{"formula": "rock-salt lead sulphide", "xc": "DFT (PBEsol)", "unit cell volume [Å³]": 205.6, "number of formula units Z": 4}
{"formula": "Ta₅Co", "sg": "C2/m", "xc": "EAM (force field)", "volume of the unit cell [Å³]": 201.9, "number of formula units Z": 2}
{"formula": "Ba₂PaBr₈", "sg": "C2/m", "xc": "r2SCAN+rVV10", "unit-cell volume (22 atoms) [Å³]": 879.1}
{"formula": "In5Ga3O12", "sg": "P1", "xc": "DFT (PBE)", "unit-cell volume (20 atoms) [Å³]": 231.7, "volume per atom [Å³]": 11.59}